Formula, Symmetry, System, Theory, Remark, Result
triclinic lanthanum zirconium oxide (La4Zr3O12), "P1, triclinic", "O self-interstitial, defect formation energy minimized over growth conditions", r2SCAN with HSE06 band edges, further charges may be stable, formation energy with Fermi level at valence band top (charge 0) 1.68 eV; formation energy with Fermi level at valence band top (charge -2) 4.54 eV
Sn3GeO8, Immm, "Ge vacancy, in the growth that favours it most", r2SCAN with HSE06 band edges, further charges may be stable, formation energy with Fermi level at valence band top (charge +3) 7.58 eV; formation energy with Fermi level at valence band top (charge +2) 6.82 eV; formation energy with Fermi level at valence band top (charge +1) 7.36 eV; formation energy with Fermi level at valence band top (charge 0) 8.61 eV; formation energy with Fermi level at valence band top (charge -1) 10.63 eV
diamond cubic silicon, "Fd-3m, cubic", "substitutional Ni, defect formation energy minimized over growth conditions", r2SCAN with HSE06 band edges, further charges may be stable, formation energy with Fermi level at valence band top (charge 0) 2.65 eV; formation energy with Fermi level at valence band top (charge -1) 3.46 eV; formation energy with Fermi level at valence band top (charge -2) 4.74 eV; formation energy with Fermi level at valence band top (charge -3) 6.47 eV
MgGa4O7, C2/c, "interstitial H, in the growth that favours it most", r2SCAN with HSE06 band edges, -, formation energy with Fermi level at valence band top (charge +1) -2.23 eV; formation energy with Fermi level at valence band top (charge -1) 6.11 eV
triclinic Ge4SeS3, "P-1, triclinic", "N-on-Se substitution, defect formation energy minimized over growth conditions", r2SCAN+rVV10 with HSE06 band edges, further charges may be stable, formation energy with Fermi level at valence band top (charge +1) 2.39 eV; formation energy with Fermi level at valence band top (charge 0) 2.23 eV; formation energy with Fermi level at valence band top (charge -1) 2.42 eV
wurtzite aluminum nitride, "P63mc, hexagonal", "Sb-on-Al substitution, defect formation energy minimized over growth conditions", r2SCAN with HSE06 band edges, -, formation energy with Fermi level at valence band top (charge +2) -1.29 eV; formation energy with Fermi level at valence band top (charge +1) 1.91 eV; formation energy with Fermi level at valence band top (charge 0) 5.26 eV; formation energy with Fermi level at valence band top (charge -1) 10.09 eV; formation energy with Fermi level at valence band top (charge -2) 15.09 eV; formation energy with Fermi level at valence band top (charge -3) 20.84 eV
monoclinic gallium selenide (GaSe), "C2/m, monoclinic", "As-on-Se substitution, Wyckoff position 4i (0.34, 0, 0.32), at the chemical potential limit that most favours the defect", r2SCAN+rVV10 with HSE06 band edges, -, formation energy with Fermi level at valence band top (charge 0) 1.35 eV; formation energy with Fermi level at valence band top (charge -1) 1.59 eV
orthorhombic strontium zinc sulfide (Sr2ZnS3), "Pnma, orthorhombic", "missing Zn atom, defect formation energy minimized over growth conditions", r2SCAN with HSE06 band edges, -, formation energy with Fermi level at valence band top (charge +2) 0.05 eV; formation energy with Fermi level at valence band top (charge +1) 1.29 eV; formation energy with Fermi level at valence band top (charge 0) 1.30 eV; formation energy with Fermi level at valence band top (charge -1) 2.45 eV; formation energy with Fermi level at valence band top (charge -2) 3.64 eV
ScSbTe3, Pnma, "Zr on Sc's site, in the growth that favours it most", r2SCAN+rVV10 with HSE06 band edges, -, formation energy with Fermi level at valence band top (charge +1) -0.23 eV; formation energy with Fermi level at valence band top (charge 0) 0.72 eV; formation energy with Fermi level at valence band top (charge -1) 1.86 eV; formation energy with Fermi level at valence band top (charge -3) 5.07 eV
MgZnO2, P3m1, "Li on Zn's site, in the growth that favours it most", r2SCAN with HSE06 band edges, further charges may be stable, formation energy with Fermi level at valence band top (charge +1) 2.27 eV; formation energy with Fermi level at valence band top (charge 0) 1.54 eV; formation energy with Fermi level at valence band top (charge -1) 2.55 eV
tetragonal cadmium telluromolybdate (CdMoTeO6), "P-421m, tetragonal", "H in an interstitial position, defect formation energy minimized over growth conditions", r2SCAN+rVV10 with HSE06 band edges, -, formation energy with Fermi level at valence band top (charge +1) -2.06 eV; formation energy with Fermi level at valence band top (charge 0) 1.00 eV; formation energy with Fermi level at valence band top (charge -1) 5.32 eV
grossular (Ca3Al2Si3O12), -, "Si-on-Al antisite, defect formation energy minimized over growth conditions", r2SCAN with HSE06 band edges, -, formation energy with Fermi level at valence band top (charge +1) -3.18 eV; formation energy with Fermi level at valence band top (charge -1) 10.12 eV
cubic silver tantalum sulfide (Ag3TaS4), "P-43m, cubic", "missing S atom, defect formation energy minimized over growth conditions", r2SCAN+rVV10 with HSE06 band edges, -, formation energy with Fermi level at valence band top (charge +1) 2.54 eV; formation energy with Fermi level at valence band top (charge 0) 2.11 eV; formation energy with Fermi level at valence band top (charge -1) 4.67 eV; formation energy with Fermi level at valence band top (charge -2) 7.91 eV
hexagonal lanthanum zinc aluminum sulfide (La3ZnAlS7), "P63, hexagonal", "N-on-S substitution, growth environment in which the defect forms most readily, lattice site 2b (1/3, 2/3, 0.78)", r2SCAN with HSE06 band edges, -, formation energy with Fermi level at valence band top (charge +3) 2.54 eV; formation energy with Fermi level at valence band top (charge +2) 3.10 eV; formation energy with Fermi level at valence band top (charge +1) 4.10 eV; formation energy with Fermi level at valence band top (charge 0) 3.59 eV; formation energy with Fermi level at valence band top (charge -1) 4.08 eV
cubic spinel zinc indate, -, "N-on-O substitution, defect formation energy minimized over growth conditions", r2SCAN with HSE06 band edges, -, formation energy with Fermi level at valence band top (charge +1) 1.53 eV; formation energy with Fermi level at valence band top (charge 0) 2.84 eV; formation energy with Fermi level at valence band top (charge -1) 4.91 eV
monoclinic Cd3Te2Se, "Cc, monoclinic", "H in an interstitial position, defect formation energy minimized over growth conditions", r2SCAN+rVV10 with HSE06 band edges, -, formation energy with Fermi level at valence band top (charge +1) 0.94 eV; formation energy with Fermi level at valence band top (charge -1) 3.31 eV
Zn5TeSe4, I-4m2, "Zn vacancy, site 4e at 0 0 0.19, in the growth that favours it most", r2SCAN with HSE06 band edges, further charges may be stable, formation energy with Fermi level at valence band top (charge +2) 1.88 eV; formation energy with Fermi level at valence band top (charge -1) 1.94 eV; formation energy with Fermi level at valence band top (charge -2) 3.13 eV
tetragonal magnesium germanium nitride (MgGeN2), "I-42d, tetragonal", "missing N atom, at the chemical potentials of the host's decomposition phases", r2SCAN with HSE06 band edges, -, formation energy with Fermi level at valence band top (charge +3) -1.02 eV; formation energy with Fermi level at valence band top (charge +2) -0.74 eV; formation energy with Fermi level at valence band top (charge +1) -0.31 eV; formation energy with Fermi level at valence band top (charge 0) 2.40 eV; formation energy with Fermi level at valence band top (charge -1) 5.68 eV
tetragonal cadmium zinc selenide (CdZnSe2), "I-42d, tetragonal", "Cd self-interstitial, defect formation energy minimized over growth conditions", r2SCAN+rVV10 with HSE06 band edges, further charges may be stable, formation energy with Fermi level at valence band top (charge +2) -0.55 eV; formation energy with Fermi level at valence band top (charge +1) 1.14 eV
PdGeSeS2, C2/m, "interstitial H, in the growth that favours it most", r2SCAN+rVV10 with HSE06 band edges, further charges may be stable, formation energy with Fermi level at valence band top (charge +1) 0.12 eV; formation energy with Fermi level at valence band top (charge -1) 3.49 eV